Simulation summary

1. Zn<sub>2</sub>VS<sub>4</sub> [I-4, tetragonal]: optB88-vdW cell volume (Z = 2) 289.1 Å³
2. SrAg<sub>2</sub>Al<sub>3</sub> [P6/mmm, hexagonal]: r2SCAN cell volume (6 atoms) 120.9 Å³
3. SrAgHf7O16 [P1]: r2SCAN cell volume (Z = 1) 313.5 Å³
4. Bi<sub>8</sub>O<sub>8</sub>Te<sub>3</sub>S [P4/mmm, tetragonal]: PBEsol cell volume 386.4 Å³, number of atoms in the cell 20
5. AgBC<sub>4</sub>N<sub>4</sub> [P-43m, cubic]: PET-MAD-S 1.6+D3(BJ) (machine-learned potential) cell volume 185.9 Å³, number of atoms in the cell 10, volume per atom 18.59 Å³
6. CoPtS2Br2 [P-3m1]: r²SCAN+rVV10 cell volume 128.8 Å³, number of atoms in the cell 6
7. CsAgHBr<sub>3</sub> [C2/m, monoclinic]: r²SCAN+rVV10 cell volume (Z = 4) 747.8 Å³, volume per atom 31.16 Å³
8. WNbRu4Co2 [No. 25]: r2SCAN cell volume 107.7 Å³, number of formula units Z 1
9. BeHgSi<sub>2</sub>Sb<sub>4</sub> [I-4, tetragonal]: r2SCAN cell volume (16 atoms) 436.6 Å³
10. hexagonal LaBr3 [P63/m]: r2SCAN cell volume 254.7 Å³, number of formula units Z 2
11. Ag<sub>3</sub>Pt<sub>3</sub>Si<sub>2</sub> [Pmmm, orthorhombic]: PBEsol cell volume (Z = 1) 120.8 Å³
12. BaAuScTe3 [P21/m]: r²SCAN+rVV10 cell volume (Z = 2) 367.3 Å³, volume per atom 30.61 Å³
13. Ge2ZrTiO6 [R3m]: PBEsol cell volume (hexagonal axes, 30 atoms) 391.8 Å³
14. Zr<sub>2</sub>Ni<sub>4</sub>ZnAl [P-3m1, trigonal]: AM05 cell volume (Z = 1) 113.1 Å³
15. Sr<sub>2</sub>RuAlO<sub>6</sub> [Fm-3m, cubic]: r2SCAN (remark: not the ground state) cell volume 457.8 Å³, number of formula units Z 4
16. ordered CdSe<sub>0.5</sub>Te<sub>0.5</sub> [R3m, rhombohedral]: PBEsol cell volume (hexagonal axes) 373.9 Å³, number of atoms in the cell 12, volume per atom 31.16 Å³
17. NbAu<sub>7</sub> [Im-3m, cubic]: PBE cell volume (16 atoms) 287.6 Å³
18. V2TaNbSe8 [C2/m]: LDA cell volume (24 atoms) 463.8 Å³
19. MnPtGeSi [P2<sub>1</sub>, monoclinic]: PET-OMat-S (machine-learned potential) cell volume (8 atoms) 113.2 Å³
20. MgZnMo2O8 [P2]: PBEsol cell volume 130.2 Å³, number of atoms in the cell 12
21. Y<sub>2</sub>TiPt<sub>2</sub>In<sub>3</sub> [Amm2, orthorhombic]: r2SCAN cell volume 345.0 Å³, number of atoms in the cell 16
22. SrSnV<sub>2</sub>O<sub>8</sub> [P-3m1, trigonal]: r2SCAN cell volume (12 atoms) 184.3 Å³
23. Tl<sub>2</sub>AgAuS<sub>2</sub> [C2/c, monoclinic]: r2SCAN cell volume 627.6 Å³, number of formula units Z 4, volume per atom 26.15 Å³
24. GaHfF7 [P21]: r²SCAN+rVV10 cell volume 215.6 Å³, number of formula units Z 2, volume per atom 11.98 Å³